Calculated properties

| Crystal | Symmetry | Method | Result |
|---|---|---|---|
| BaHSb | P2_1/m, No. 11 | r2SCAN | unit cell volume 181.4 Å³; number of atoms in the cell 6; volume per atom 30.23 Å³ |
| GeSi7 | P-43m | MACE-MPA-0 (machine-learned potential) | unit cell volume 166.1 Å³; number of atoms in the cell 8 |
| CaGeO4Sr | Cmcm, No. 63 | MACE-MPA-0 (machine-learned potential) | volume of the unit cell 358.4 Å³; number of atoms in the cell 28 |
| C2Cd2CuK2O8 | Cmce, No. 64 | r2SCAN | unit cell volume 731.4 Å³; number of formula units Z 4; volume per atom 12.19 Å³ |
| GeNiPtSi | Pm, No. 6 | SevenNet-0 (machine-learned potential) | unit cell volume (8 atoms) 115.5 Å³; volume per atom 14.44 Å³ |
| HfMg4O16Ti5 | Cm, No. 8 | r2SCANh | unit cell volume 575.1 Å³; number of formula units Z 2 |
| zinc-blende InAs | F-43m | PBE | volume of the conventional unit cell (Z = 4) 238.9 Å³ |
| KMoS2 | P-1, No. 2 | PBE | cell volume V 320.0 Å³; number of formula units Z 4 |
| CdZnSe2 | R-3m | LDA | cell volume V (hexagonal axes) 238.7 Å³; number of formula units Z 3 |
| rutile-type Br2Ca | P4_2/mnm, No. 136 | PBEsol | volume of the conventional unit cell (Z = 2) 196.7 Å³ |
| Ba2SrNa | P4mm | optB88-vdW | conventional cell volume (4 atoms) 210.5 Å³ |
| NaCl-type SeSn | - | HSE12s | cell volume V (8 atoms) 215.7 Å³ |